DFT results

DFT-HSE06 gives pseudo-hollandite TlCr₅Se₈ a conventional cell volume of 611.8 Å³ and a number of atoms in the cell of 28.
DFT-r2SCAN predicts that Pd3Se2 (Cmcm) has a unit cell volume of 344.6 Å³, a number of formula units Z of 4 and a volume per atom of 17.23 Å³.